1. orthorhombic RbAgSe$_4$ in P2$_1$2$_1$2$_1$, O$_{\mathrm{Se}}$, 4a (0.19, 0.86, 0.1), allowed μ$_i$ giving the lowest defect ΔH$_f$: r2SCAN+rVV10 with HSE06 band edges (remark: further charges may be stable) formation energy with Fermi level at valence band top (charge +2) 1.12 eV, formation energy with Fermi level at valence band top (charge +1) 1.27 eV, formation energy with Fermi level at valence band top (charge 0) 1.20 eV
2. tetragonal Cu$_2$InAlTe$_4$ in I-42m, In$_{\mathrm{Cu}}$, at the defect's most favorable μ limit: r2SCAN+rVV10 with HSE06 band edges (remark: further charges may be stable) formation energy with Fermi level at valence band top (charge +2) -0.08 eV
3. tetragonal BeZnGe$_2$As$_4$ in I-4, Fe$_{\mathrm{Zn}}$, at the defect's most favorable μ limit: r2SCAN with HSE06 band edges formation energy with Fermi level at valence band top (charge +2) 1.41 eV, formation energy with Fermi level at valence band top (charge +1) 0.63 eV, formation energy with Fermi level at valence band top (charge 0) 0.68 eV, formation energy with Fermi level at valence band top (charge -1) 1.47 eV, formation energy with Fermi level at valence band top (charge -2) 3.19 eV
4. tetragonal AgCd$_2$InSe$_4$ in I-42m, H$_{\mathrm{i}}$, at the defect's most favorable μ limit: r2SCAN+rVV10 with HSE06 band edges formation energy with Fermi level at valence band top (charge +1) 0.62 eV, formation energy with Fermi level at valence band top (charge 0) 1.80 eV, formation energy with Fermi level at valence band top (charge -1) 3.29 eV
5. orthorhombic AuAlTe$_2$ in Ibam, V$_{\mathrm{Al}}$, at the defect's most favorable μ limit: r2SCAN+rVV10 with HSE06 band edges formation energy with Fermi level at valence band top (charge +1) 1.84 eV, formation energy with Fermi level at valence band top (charge 0) 2.04 eV, formation energy with Fermi level at valence band top (charge -1) 2.52 eV, formation energy with Fermi level at valence band top (charge -2) 3.69 eV, formation energy with Fermi level at valence band top (charge -3) 5.04 eV
6. cubic dysprosium oxide, Li$_{\mathrm{i}}$, at the defect's most favorable μ limit: r2SCAN with HSE06 band edges (remark: further charges may be stable) formation energy with Fermi level at valence band top (charge +1) -3.67 eV, formation energy with Fermi level at valence band top (charge -1) 6.74 eV
7. ZrSnS3 in Pnma, Al on Zr's site, in the growth that favours it most: r2SCAN+rVV10 with HSE06 band edges formation energy with Fermi level at valence band top (charge +1) 1.40 eV, formation energy with Fermi level at valence band top (charge 0) 1.26 eV, formation energy with Fermi level at valence band top (charge -1) 1.28 eV
8. spinel AgIn$_5$S$_8$, Sr$_{\mathrm{Ag}}$, at the defect's most favorable μ limit: r2SCAN with HSE06 band edges formation energy with Fermi level at valence band top (charge +1) 0.00 eV, formation energy with Fermi level at valence band top (charge 0) 0.94 eV
9. tetragonal Zn$_2$SnO$_4$ (zinc orthostannate) in P4$_1$22, Al$_{\mathrm{Sn}}$, at the defect's most favorable μ limit: r2SCAN with HSE06 band edges formation energy with Fermi level at valence band top (charge +1) 1.12 eV, formation energy with Fermi level at valence band top (charge -1) 2.91 eV
10. monoclinic K$_3$Al$_2$As$_3$ in P2$_1$/m, Ba$_{\mathrm{K}}$, Wyckoff position 2e (0.95, 0.25, 0.58), at the chemical potential limit most favorable to the defect: r2SCAN+rVV10 with HSE06 band edges (remark: further charges may be stable) formation energy with Fermi level at valence band top (charge +1) -0.79 eV, formation energy with Fermi level at valence band top (charge 0) 1.17 eV
11. orthorhombic Ca$_2$Al$_2$Hf$_2$O$_9$ in Pbcn, N$_{\mathrm{O}}$, Wyckoff position 4c at (0, 0.48, 0.25), growth conditions giving the defect its lowest formation energy: r2SCAN with HSE06 band edges formation energy with Fermi level at valence band top (charge 0) 2.28 eV, formation energy with Fermi level at valence band top (charge -1) 4.77 eV
12. orthorhombic ordered Mg$_{0.25}$Zn$_{0.75}$O in Pmn2$_1$, Li$_{\mathrm{Mg}}$, at the defect's most favorable μ limit: r2SCAN with HSE06 band edges (remark: further charges may be stable) formation energy with Fermi level at valence band top (charge +1) 1.81 eV, formation energy with Fermi level at valence band top (charge 0) 1.46 eV, formation energy with Fermi level at valence band top (charge -1) 2.29 eV
13. triclinic YPSe$_3$S in P-1, Br$_{\mathrm{Se}}$, Wyckoff 2i, x = 0.43, y = 0.26, z = 0.38, growth conditions giving the defect its lowest formation energy: r2SCAN+rVV10 with HSE06 band edges formation energy with Fermi level at valence band top (charge +1) 0.00 eV, formation energy with Fermi level at valence band top (charge 0) 1.18 eV, formation energy with Fermi level at valence band top (charge -1) 2.55 eV
14. cubic Mg$_4$P$_6$N$_{12}$S in I-43m, Al$_{\mathrm{Mg}}$, at the defect's most favorable μ limit: r2SCAN with HSE06 band edges formation energy with Fermi level at valence band top (charge +1) -2.69 eV, formation energy with Fermi level at valence band top (charge 0) 2.77 eV, formation energy with Fermi level at valence band top (charge -1) 7.96 eV, formation energy with Fermi level at valence band top (charge -2) 14.36 eV, formation energy with Fermi level at valence band top (charge -3) 20.48 eV
15. rhombohedral CdAlSbS in R3m, Al$_{\mathrm{Cd}}$, at the defect's most favorable μ limit: r2SCAN+rVV10 with HSE06 band edges formation energy with Fermi level at valence band top (charge +1) -0.17 eV, formation energy with Fermi level at valence band top (charge 0) 0.85 eV
16. tetragonal Ag$_3$BiO$_3$ in I4$_1$, Sn$_{\mathrm{Bi}}$, Wyckoff site 8b, x = 0.1, y = 0.78, z = 0.63, at equilibrium with the host's decomposition phases: r2SCAN with HSE06 band edges formation energy with Fermi level at valence band top (charge 0) 2.30 eV, formation energy with Fermi level at valence band top (charge -1) 3.72 eV